{"formula": "monoclinic ordered Sr2Cd0.5Hg0.5As2", "sg": "#8", "case": "(001) plane strained biaxially by +1%", "xc": "PET-OMat-S (machine-learned potential)", "lowest optical phonon at the zone centre (negative if imaginary) [cm⁻¹]": 45.19}
{"formula": "CuGaSTe", "sg": "R3m", "xc": "rev-vdW-DF2", "lowest optical phonon at the zone centre (negative if imaginary) [cm⁻¹]": -50.18}
{"formula": "tetragonal Y3Co2Zn", "sg": "#123", "xc": "r2SCAN", "lowest optical phonon at the zone centre (negative if imaginary) [cm⁻¹]": 74.95}
{"formula": "tetragonal TiCoPtGa", "sg": "#119", "case": "pressure: 8 GPa", "xc": "MACE-MPA-0 (machine-learned potential)", "lowest optical phonon at the zone centre (negative if imaginary) [cm⁻¹]": 125.6}
{"formula": "triclinic Ag2ZnSnS3Se", "sg": "#1", "xc": "PET-MAD-S 1.6 (machine-learned potential)", "lowest optical phonon at the zone centre (negative if imaginary) [cm⁻¹]": 22.96}
{"formula": "trigonal B3N2As", "sg": "#156", "xc": "PBEsol", "lowest optical phonon at the zone centre (negative if imaginary) [cm⁻¹]": 176.4}
{"formula": "Ag8Cu", "sg": "C2/m", "xc": "PET-OMat-S (machine-learned potential)", "lowest optical phonon at the zone centre (negative if imaginary) [cm⁻¹]": 45.99}
{"formula": "tetragonal lithium fluoride", "sg": "#139", "xc": "r2SCAN+rVV10", "lowest optical phonon at the zone centre (negative if imaginary) [cm⁻¹]": 183.1}
{"formula": "cubic Ti3Sn", "sg": "#221", "case": "under uniaxial strain of -0.5% in the [111] direction", "xc": "HSEsol", "lowest optical phonon at the zone centre (negative if imaginary) [cm⁻¹]": 132.5}
{"formula": "Ge6SiC", "sg": "R3m", "case": "+1% uniaxial strain along [0001]", "xc": "MACE-MPA-0 (machine-learned potential)", "lowest optical phonon at the zone centre (negative if imaginary) [cm⁻¹]": 48.52}
{"formula": "trigonal Cd4HgZnSe6", "sg": "#156", "xc": "PET-OMAD-S (machine-learned potential)", "lowest optical phonon at the zone centre (negative if imaginary) [cm⁻¹]": 18.47}
{"formula": "trigonal ordered Sn0.25Ge0.125Si0.625", "sg": "#156", "case": "(0001) plane strained biaxially by -1.6%", "xc": "PET-OMat-S (machine-learned potential)", "lowest optical phonon at the zone centre (negative if imaginary) [cm⁻¹]": 45.18}
{"formula": "trigonal Hf2ZrSnSe8", "sg": "#156", "case": "+1.2% shear deformation between [11-20] and [0001]", "xc": "PET-OMat-S+D3(BJ) (machine-learned potential)", "lowest optical phonon at the zone centre (negative if imaginary) [cm⁻¹]": 17.32}
{"formula": "orthorhombic Mo2RhPt", "sg": "#47", "xc": "r2SCAN", "lowest optical phonon at the zone centre (negative if imaginary) [cm⁻¹]": 113.0}
{"formula": "rhombohedral Ba3Sb2O8", "sg": "#166", "case": "(0001) plane strained biaxially by -2.4%", "xc": "PBEsol", "lowest optical phonon at the zone centre (negative if imaginary) [cm⁻¹]": -54.85}
{"formula": "Ga4AlP3As2", "sg": "Imm2", "xc": "PBEsol", "lowest optical phonon at the zone centre (negative if imaginary) [cm⁻¹]": 67.97}